Calculated properties

B2HfTa (space group Amm2) by r2SCAN → G 197 GPa, E 467 GPa, Poisson coefficient 0.18, ρ 13.2 g/cm³, bulk modulus 243 GPa, elastic anisotropy index Aᵁ 0.20
Cu8In2Zn (space group Immm) by r2SCAN → heat of formation -0.01 eV/atom
Al4CaIrSi2 (space group P4/mmm) by PET-OMAD-S (machine-learned potential) → isotropic shear modulus μ (Hill approximation) 49.21 GPa, isotropic Young's modulus in the Voigt–Reuss–Hill (VRH) scheme 124.8 GPa, elastic stiffness c11 150.6 GPa, elastic stiffness c12 51.87 GPa, elastic stiffness c13 59.73 GPa, elastic stiffness c33 163.9 GPa
Li2MgH4 (space group Pbam) by r2SCAN + SOC → bandgap (r2SCAN, SOC included) 4.15 eV
tin(II) oxide (space group P213) by HSE06+BSE → refractive index at 589 nm including excitonic effects 3.261 [measured: SnO (P4/nmm): refractive index 2.78 (at 589 nm)]
K7PbBi2B15O30 (space group R32) by HSE06 → calculated bandgap 4.53 eV
Pb3ZrTi2O9 (space group Cm), Nb on Zr's site by r2SCAN with HSE06 band edges → unpaired-spin count for q = +1 0.00, unpaired-spin count for q = 0 1
YZn12 (space group I4/mmm), Y and Zn on each other's sites, charge: 0 by r2SCAN (remark: ends as another defect, in which an exchanged atom lies far from the site that it was given) → ΔE for site exchange of a nearby atom pair 1.81 eV
CuGe5Mn10 (space group I422) by r2SCAN → shortest Cu–Ge distance 2.51 Å, Mn–Mn nearest-neighbor distance 2.51 Å, shortest Mn–Ge distance 2.52 Å
As2CaMg2O8 (space group P-3) by AM05 → volume per atom 14.9 Å³ per atom
ScCu4P2 (space group R-3m), (11-20) surface, 7.8 Å film by PBEsol → average DOS within approximately ±0.2 eV of the Fermi level 0.255 states/eV per atom
tin(II) sulfate (space group Pnma) by r2SCAN+rVV10 → specific heat capacity at constant volume c_V (T = 298 K) 0.472 J g⁻¹ K⁻¹